Simulation summary

Compound, Symmetry, System, Functional, Remark, Result
sinoite (disilicon dinitride oxide), -, vacancy–hydrogen defect pair (V_Si–Hᵢ), HSE06, v_Si–H_i(-3) may not be converged, total magnetic moment in charge state -3 0 μB
monoclinic hafnium(IV) oxide, -, lanthanum–yttrium defect pair (La_Hf–Y_Hf), HSE06, the host may rearrange around La_Hf–Y_Hf(+1); a lower state of La_Hf–Y_Hf(+1) may be missing, total magnetic moment in charge state +1 1 μB
zircon (ZrSiO₄), -, fluorine–yttrium defect pair (F_O–Y_Zr), HSE06, -, total magnetic moment in charge state +1 1 μB; total magnetic moment in charge state 0 0 μB
wurtzite ZnO, P63mc, Ga on Zn's site next to Si on Zn's site, HSE06, -, total magnetic moment in charge state +3 0 μB
4H-carborundum, P6₃mc, aluminum–fluorine defect pair (Al_Si–F_C), HSE06, -, total magnetic moment in charge state +2 0 μB; total magnetic moment in charge state 0 0 μB
β-Ga2O3, C2/m, S on O's site next to Si on Ga's site, HSE06, S_O–Si_Ga(+7) may not be converged; the host may rearrange around S_O–Si_Ga(+7), total magnetic moment in charge state +7 0 μB
bixbyite diindium trioxide, Ia3̄, titanium–hydrogen defect pair (Ti_In–Hᵢ), HSE06, -, total magnetic moment in charge state +2 0 μB
rutile germanium(IV) oxide, P4₂/mnm, nitrogen–hydrogen defect pair (N_O–Hᵢ), HSE06, -, total magnetic moment in charge state +1 1 μB; total magnetic moment in charge state 0 0 μB
cubic yttrium sesquioxide, -, hafnium-on-yttrium substitution, HSE06, -, total magnetic moment in charge state +1 0 μB; total magnetic moment in charge state 0 1 μB; total magnetic moment in charge state -1 0 μB
zinc blende gallium monoarsenide, -, tin–tin defect pair (Sn_Ga–Sn_Ga), HSE06, -, total magnetic moment in charge state +2 0 μB
indium gallium zinc oxide (InGaZnO₄), P2/m, "silicon–tin defect pair (Si_Ga–Sn_Ga), an ordered alloy", HSE06, -, total magnetic moment in charge state +2 0 μB
zinc-blende ZnS, F-43m, Zn vacancy, HSE06, -, total magnetic moment in charge state 0 0 μB; total magnetic moment in charge state -2 0 μB
alpha-gallium mononitride, -, boron–lithium defect pair (B_Ga–Li_Ga), HSE06, the host may rearrange around B_Ga–Li_Ga(+2), total magnetic moment in charge state +2 2 μB
wurtzite aluminium nitride, P6₃mc, carbon–scandium defect pair (C_N–Sc_Al), HSE06, -, total magnetic moment in charge state +3 0 μB; total magnetic moment in charge state 0 1 μB; total magnetic moment in charge state -1 0 μB
magnesium monoxide (MgO), Fm3̄m, aluminum-on-magnesium substitution, HSE06, -, total magnetic moment in charge state +1 0 μB
beta-trisilicon tetranitride, P6₃/m, oxygen-on-nitrogen substitution, HSE06, -, total magnetic moment in charge state +1 0 μB